Computed values

According to r2SCAN+rVV10 shifted to the HSE06 gap, AlC4N2H4Br3 (space group C2/c) has a refractive index (589 nm, 34° from c) of 1.84, a refractive index at 589 nm for light polarized along b of 1.87 and a refractive index at 589 nm in a direction 47° from the a axis of 1.91.